{"compound": "rutile SnO2", "system": "Ga–Zn complex (GaSn–ZnSn)", "method": "DFT-r2SCAN", "remark": "the host may rearrange around Ga_Sn–Zn_Sn(0)", "E_b for (Ga_{Sn}–Zn_{Sn})^{0} from Ga_{Sn}^{0} + Zn_{Sn}^{0} (energy released on pairing) [eV]": 0.50}
{"compound": "MgTiAuZn", "space_group": "F-43m", "method": "DFT-r2SCAN", "Re ε_r at 633 nm wavelength": -1.8, "optical dielectric constant (imaginary part, 633 nm)": 16}
{"compound": "TaAu2", "space_group": "P6/mmm", "method": "DFT-HSE06", "near-Fermi-level density of states (DOS, window half-width ≈ 0.4 eV) [states/eV per atom]": 0.235, "Γ-point frequency of the computational cell's topmost phonon branch [cm⁻¹]": 178.1}
{"compound": "antifluorite Rh2P(110) on a zinc-blende AgI(110) substrate", "method": "r²SCAN+rVV10", "shortest distance across the interface [Å]": 2.72, "interface dipole Δ [eV]": -0.04}
{"compound": "Nb3SeI3Cl4", "space_group": "P3m1", "method": "r²SCAN with spin–orbit coupling", "energy separation of the spin-split valence bands [meV]": 12, "VB spin-splitting coefficient α [eV Å]": 0.08, "spin splitting Δ_CB [meV]": 3, "conduction band spin splitting parameter α_c [eV Å]": 0.07}
{"compound": "Na4GeS4", "space_group": "P-421c", "method": "DFT-r2SCAN", "electric field gradient V_zz at Na [×10²¹ V/m²]": -0.82, "Na-site field-gradient asymmetry parameter": 0.42, "Na quadrupolar coupling constant C_Q (absolute value) [MHz]": 2.07, "highest nuclear quadrupole resonance frequency of sodium [MHz]": 1.06, "electric field gradient V_zz at Ge [×10²¹ V/m²]": 1.05, "Ge-site field-gradient asymmetry parameter": 0.00}
{"compound": "Y2RhGe2", "space_group": "C2/m", "method": "DFT-r2SCAN", "interband ε_2 at 3 eV": 12, "interband ε_2 at 5 eV": 9.1}
{"compound": "Ag7PS6", "space_group": "P213", "system": "substitutional Cd impurity at the Ag site (CdAg), site 12b at 0.02 0.35 0.32", "method": "r²SCAN with HSE06 band edges", "remark": "further charges may be stable", "E(+/-) - E_VBM [eV]": 1.87, "E_CBM - E(+/-) [eV]": 0.10}
{"compound": "CrIr3", "space_group": "Pm-3m", "method": "PBEsol+DMFT", "maximum dynamically screened moment of a d shell in the paramagnetic state [μB]": 1.128, "maximum equal-time d-shell moment [μB]": 2.316, "ratio of the quasiparticle effective mass to the band mass": 1.830}
{"compound": "CrZn2Al", "space_group": "P4/mmm", "method": "DFT-r2SCAN", "Re ε_r at 633 nm wavelength": 4.0, "optical dielectric constant (imaginary part, 633 nm)": 21}
{"compound": "rock-salt PbSe", "space_group": "Fm-3m", "system": "Se vacancy migration, ion charge: -2, path: the easiest", "method": "r²SCAN+rVV10 on a learned potential's paths", "migration barrier E_m [eV]": 1.71}
{"compound": "HfZrAuZn", "space_group": "Amm2", "method": "DFT-r2SCAN", "electric field gradient V_zz at Hf [×10²¹ V/m²]": -9.99, "Hf quadrupolar coupling constant C_Q (absolute value) [MHz]": 814, "highest nuclear quadrupole resonance frequency of hafnium [MHz]": 172, "electric field gradient V_zz at Zr [×10²¹ V/m²]": -5.98, "Zr-site field-gradient asymmetry parameter": 0.41}
{"compound": "AmI2", "space_group": "P21/c", "system": "at 300 K", "method": "r²SCAN+rVV10", "50% thermal conductivity accumulation frequency [cm⁻¹]": 20, "90% thermal conductivity accumulation frequency [cm⁻¹]": 62}
{"compound": "CrRh5Zn4", "space_group": "P4/mmm", "method": "DFT-r2SCAN", "product of resistivity and electron mean free path along the least favourable axis [×10⁻¹⁶ Ω m²]": 15.7}
{"compound": "Na2SO3", "space_group": "P-3", "method": "DFT-r2SCAN", "remark": "without LO-TO splitting", "highest optical phonon frequency at Γ [cm⁻¹]": 979}
{"compound": "AgCuIn2Te4", "space_group": "I-4", "system": "at 300 K", "method": "r²SCAN+rVV10", "κ_L,a [W/mK]": 3.1, "b-direction phonon thermal conductivity k_ph [W/mK]": 3.1, "phonon thermal conductivity parallel to c [W/mK]": 2.9}
{"compound": "TaV3C2", "space_group": "Imma", "method": "DFT-r2SCAN", "Re ε_r at 633 nm wavelength": 3.0, "optical dielectric constant (imaginary part, 633 nm)": 21}
{"compound": "CuInGa5", "space_group": "P4/mmm", "method": "DFT-r2SCAN", "remark": "elastically unstable", "elastic constant C11 [GPa]": 95.0, "elastic constant C12 [GPa]": 39.9, "elastic constant C13 [GPa]": 47.0, "elastic constant C33 [GPa]": 84.3, "elastic constant C44 [GPa]": -16.9, "elastic constant C66 [GPa]": 18.6}
{"compound": "CsNb30C15O6", "space_group": "C2/m", "method": "DFT-r2SCAN", "D_calc [g/cm3]": 7.01, "energy above the convex hull of competing phases [meV atom⁻¹]": 53, "cohesive energy E_c [eV/atom]": 7.20, "DOS at the Fermi level [per eV per atom]": 0.38}
{"compound": "Ca12PtZn6", "space_group": "Im-3", "method": "DFT-r2SCAN", "average partial charge on calcium by Bader partitioning [e]": 1.19, "average partial charge on platinum by Bader partitioning [e]": -3.86, "average partial charge on zinc by Bader partitioning [e]": -1.75}
{"compound": "ScRh3Zn2", "space_group": "P-3m1", "method": "DFT-r2SCAN", "reflectivity (450 nm) [%]": 46, "reflectivity (550 nm) [%]": 50, "reflectivity (633 nm) [%]": 52, "reflectivity (650 nm) [%]": 52}
{"compound": "CsAgPuCl5", "space_group": "C2/c", "method": "r²SCAN+U", "closest Ag–Cl contact distance [Å]": 2.58, "closest Pu–Cl contact distance [Å]": 2.72, "closest Cs–Cl contact distance [Å]": 3.46}
{"compound": "AuIn2S", "space_group": "R-3m", "method": "DFT-r2SCAN", "density of states at the Fermi energy including spin-orbit interaction [per eV per atom]": 0.29}
{"compound": "Fe2RuPt9", "space_group": "P4/mmm", "method": "r²SCAN with spin–orbit coupling", "magnetocrystalline anisotropy energy per unit volume [MJ/m³]": 2.28, "E_MCA [meV per magnetic atom]": 0.84}
{"compound": "BaAg2Ta2O7", "space_group": "I4/mmm", "method": "DFT-r2SCAN", "Pugh's ratio B/G": 2.58, "longitudinal wave velocity [km s⁻¹]": 5.48, "v_t [km s⁻¹]": 2.77, "Debye velocity [km s⁻¹]": 3.11, "characteristic Debye temperature Θ [K]": 382, "minimum lattice thermal conductivity κ_min [W/mK]": 1.0}
{"compound": "HfCo2Zn", "space_group": "P4/mmm", "method": "DFT-r2SCAN", "Re ε_r at 633 nm wavelength": 6.0, "optical dielectric constant (imaginary part, 633 nm)": 27}
{"compound": "Cu(NH3)2Br", "space_group": "C2/c", "system": "(010) facet, terminated by 2 H, with H2Br beneath, from the bulk band edges", "method": "DFT-HSE06", "surface electron affinity (EA) [eV]": 1.16}
{"compound": "Y5ScRh6", "space_group": "Cmmm", "method": "DFT-r2SCAN", "interband ε_2 at 0.5 eV": 78, "interband ε_2 at 0.75 eV": 42, "interband ε_2 at 1 eV": 33, "interband ε_2 at 1.25 eV": 19, "interband ε_2 at 1.5 eV": 14, "interband ε_2 at 2 eV": 8.7}
{"compound": "Ba5RhAu2", "space_group": "Pbam", "method": "DFT-PBEsol", "near-Fermi-level density of states (DOS, window half-width ≈ 0.4 eV) [states/eV per atom]": 0.671}
{"compound": "Y3NiZn", "space_group": "Fmmm", "method": "DFT-r2SCAN", "mean Y Bader volume [Å3]": 19.2, "mean Ni Bader volume [Å3]": 28.2, "mean Zn Bader volume [Å3]": 30.3}
{"compound": "InSb-IV", "space_group": "Cmcm", "system": "Te substituting for In (site 2 of 2), 1 in 12", "method": "GAM", "near-Fermi-level density of states (DOS, window half-width ≈ 0.4 eV) [states/eV per atom]": 0.429}
{"compound": "Ca4Pt", "space_group": "Pm-3m", "method": "DFT-HSE06", "near-Fermi-level density of states (DOS, window half-width ≈ 0.4 eV) [states/eV per atom]": 0.549, "Γ-point frequency of the computational cell's topmost phonon branch [cm⁻¹]": 245.6}